[r²SCAN] CdMnS2 in P3m1, No. 156: density-of-states mass of conduction electrons = 0.27 m0, N_C (300 K) = 3.6e+18 cm^-3, gap to the next-higher conduction band in the same spin channel = 0.53 eV, effective mass (holes) = 2.1 m0, density-of-states mass m_d* for holes = 2.5 m0, valence-band effective DOS at room temperature = 9.9e+19 cm^-3
[r²SCAN] Cs2PuO2(OH)2 in P-1, No. 2: density-of-states mass of conduction electrons = 14 m0, N_C (300 K) = 1.3e+21 cm^-3, gap to the next-higher conduction band in the same spin channel = 0.42 eV, separation between the spin-up and spin-down conduction band minima = 1.26 eV, effective mass (holes) = 8.6 m0, density-of-states mass m_d* for holes = 9.8 m0
[r²SCAN] Be4TeO7 in F-43m, No. 216: density-of-states mass of conduction electrons = 0.34 m0, N_C (300 K) = 5e+18 cm^-3, effective mass (holes) = 2.6 m0, density-of-states mass m_d* for holes = 6.2 m0, valence-band effective DOS at room temperature = 3.9e+20 cm^-3, energy offset between the first and second valence bands = 0.00 eV
[r²SCAN+U] YU2O6 in Imm2: density-of-states mass of conduction electrons = 5.7 m0, N_C (300 K) = 3.4e+20 cm^-3, gap to the next-higher conduction band in the same spin channel = 0.07 eV, effective mass (holes) = 16 m0, density-of-states mass m_d* for holes = 19 m0, valence-band effective DOS at room temperature = 2.1e+21 cm^-3
[r²SCAN] Li3Al2RhO6 in C2/m, No. 12: density-of-states mass of conduction electrons = 5.5 m0, N_C (300 K) = 3.3e+20 cm^-3, energy separation between the two lowest conduction bands = 0.06 eV, effective mass (holes) = 5.1 m0, density-of-states mass m_d* for holes = 9.6 m0, valence-band effective DOS at room temperature = 7.4e+20 cm^-3
[r²SCAN+rVV10] Ce2H2I3Cl in P3m1: density-of-states mass of conduction electrons = 13 m0, N_C (300 K) = 1.1e+21 cm^-3, gap to the next-higher conduction band in the same spin channel = 0.05 eV, density-of-states mass m_d* for holes = 14 m0, valence-band effective DOS at room temperature = 1.3e+21 cm^-3, E(VB) − E(VB−1) in the spin channel of the valence-band maximum = 0.18 eV
[r²SCAN] Rb6CuSi2O8 in P-1, No. 2: density-of-states mass of conduction electrons = 21 m0, N_C (300 K) = 2.3e+21 cm^-3, gap to the next-higher conduction band in the same spin channel = 1.15 eV, density-of-states mass m_d* for holes = 22 m0, valence-band effective DOS at room temperature = 2.5e+21 cm^-3, E(VB) − E(VB−1) in the spin channel of the valence-band maximum = 0.75 eV
[r²SCAN+rVV10] Cs3AgCu2Cl8 in C2/m: density-of-states mass of conduction electrons = 6.2 m0, N_C (300 K) = 3.9e+20 cm^-3, gap to the next-higher conduction band in the same spin channel = 0.01 eV, effective mass (holes) = 2.9 m0, density-of-states mass m_d* for holes = 4.5 m0, valence-band effective DOS at room temperature = 2.4e+20 cm^-3
[r²SCAN+rVV10] Rb2PuHCl6 in P-1, No. 2: density-of-states mass of conduction electrons = 17 m0, N_C (300 K) = 1.8e+21 cm^-3, gap to the next-higher conduction band in the same spin channel = 0.01 eV, separation between the spin-up and spin-down conduction band minima = 1.62 eV, density-of-states mass m_d* for holes = 25 m0, valence-band effective DOS at room temperature = 3.1e+21 cm^-3
[r²SCAN+rVV10] BaYAuTeSe2 in Cmcm: density-of-states mass of conduction electrons = 1.3 m0, N_C (300 K) = 3.9e+19 cm^-3, energy separation between the two lowest conduction bands = 0.03 eV, effective mass (holes) = 0.53 m0, density-of-states mass m_d* for holes = 1.1 m0, valence-band effective DOS at room temperature = 3e+19 cm^-3
[r²SCAN+rVV10] LiSrScCl6 in P-31c, No. 163: density-of-states mass of conduction electrons = 20 m0, N_C (300 K) = 2.3e+21 cm^-3, energy separation between the two lowest conduction bands = 0.00 eV, effective mass (holes) = 5.2 m0, density-of-states mass m_d* for holes = 13 m0, valence-band effective DOS at room temperature = 1.2e+21 cm^-3
[r²SCAN+rVV10] NaCdPS4 in I-4, No. 82: density-of-states mass of conduction electrons = 0.94 m0, N_C (300 K) = 2.3e+19 cm^-3, energy separation between the two lowest conduction bands = 0.79 eV, effective mass (holes) = 2.5 m0, density-of-states mass m_d* for holes = 4.7 m0, valence-band effective DOS at room temperature = 2.6e+20 cm^-3
[r²SCAN+rVV10] Ge2SiSe6 in C2/c, No. 15: density-of-states mass of conduction electrons = 0.80 m0, N_C (300 K) = 1.8e+19 cm^-3, energy separation between the two lowest conduction bands = 0.20 eV, effective mass (holes) = 1.3 m0, density-of-states mass m_d* for holes = 1.5 m0, valence-band effective DOS at room temperature = 4.6e+19 cm^-3
[r²SCAN+U] FeH2P3O10 in P2_1/c, No. 14: density-of-states mass of conduction electrons = 37 m0, N_C (300 K) = 5.7e+21 cm^-3, gap to the next-higher conduction band in the same spin channel = 0.00 eV, effective mass (holes) = 15 m0, density-of-states mass m_d* for holes = 10 m0, valence-band effective DOS at room temperature = 8.3e+20 cm^-3
[r²SCAN] Ga2GeO4F2 in Pnma, No. 62: density-of-states mass of conduction electrons = 0.34 m0, N_C (300 K) = 5e+18 cm^-3, energy separation between the two lowest conduction bands = 2.05 eV, effective mass (holes) = 2.6 m0, density-of-states mass m_d* for holes = 3.1 m0, valence-band effective DOS at room temperature = 1.4e+20 cm^-3
[r²SCAN+rVV10] Cs2Rb3InCl6 in C2/m, No. 12: density-of-states mass of conduction electrons = 1.0 m0, N_C (300 K) = 2.6e+19 cm^-3, energy separation between the two lowest conduction bands = 0.48 eV, effective mass (holes) = 9.6 m0, density-of-states mass m_d* for holes = 8.6 m0, valence-band effective DOS at room temperature = 6.4e+20 cm^-3
[r²SCAN+rVV10] C12H8Cl2CoN4 in Fdd2: density-of-states mass of conduction electrons = 14 m0, N_C (300 K) = 1.2e+21 cm^-3, gap to the next-higher conduction band in the same spin channel = 0.00 eV, separation between the spin-up and spin-down conduction band minima = 0.20 eV, effective mass (holes) = 28 m0, density-of-states mass m_d* for holes = 10 m0
[r²SCAN] AuNb(PO4)2 in C2/m: density-of-states mass of conduction electrons = 2.1 m0, N_C (300 K) = 7.5e+19 cm^-3, energy separation between the two lowest conduction bands = 0.09 eV, effective mass (holes) = 9.7 m0, density-of-states mass m_d* for holes = 11 m0, valence-band effective DOS at room temperature = 9.1e+20 cm^-3
[r²SCAN+rVV10] Tl2PdCl4 in P4/mmm, No. 123: density-of-states mass of conduction electrons = 1.1 m0, N_C (300 K) = 3e+19 cm^-3, energy separation between the two lowest conduction bands = 2.86 eV, effective mass (holes) = 0.59 m0, density-of-states mass m_d* for holes = 0.58 m0, valence-band effective DOS at room temperature = 1.1e+19 cm^-3
[r²SCAN] Ac4O2S3F2 in P-3m1, No. 164: density-of-states mass of conduction electrons = 0.83 m0, N_C (300 K) = 1.9e+19 cm^-3, energy separation between the two lowest conduction bands = 0.55 eV, effective mass (holes) = 2.4 m0, density-of-states mass m_d* for holes = 3.8 m0, valence-band effective DOS at room temperature = 1.9e+20 cm^-3
[r²SCAN+U] Na3Ba2UO6 in C2/m, No. 12: density-of-states mass of conduction electrons = 2.5 m0, N_C (300 K) = 9.8e+19 cm^-3, gap to the next-higher conduction band in the same spin channel = 0.33 eV, separation between the spin-up and spin-down conduction band minima = 0.17 eV, density-of-states mass m_d* for holes = 19 m0, valence-band effective DOS at room temperature = 2e+21 cm^-3
[r²SCAN] BaPdCr2O8 in P-3, No. 147: density-of-states mass of conduction electrons = 10 m0, N_C (300 K) = 8.1e+20 cm^-3, gap to the next-higher conduction band in the same spin channel = 0.00 eV, separation between the spin-up and spin-down conduction band minima = 0.45 eV, effective mass (holes) = 3.2 m0, density-of-states mass m_d* for holes = 3.7 m0
[r²SCAN] Sr9Cu2Zn4O14 in C2/m, No. 12: density-of-states mass of conduction electrons = 0.67 m0, N_C (300 K) = 1.4e+19 cm^-3, energy separation between the two lowest conduction bands = 0.63 eV, effective mass (holes) = 14 m0, density-of-states mass m_d* for holes = 9.2 m0, valence-band effective DOS at room temperature = 7e+20 cm^-3
[r²SCAN+rVV10] C12H9Cl2N3O4 in P-1: density-of-states mass of conduction electrons = 7.3 m0, N_C (300 K) = 5e+20 cm^-3, energy separation between the two lowest conduction bands = 0.01 eV, effective mass (holes) = 5.4 m0, density-of-states mass m_d* for holes = 10 m0, valence-band effective DOS at room temperature = 8.5e+20 cm^-3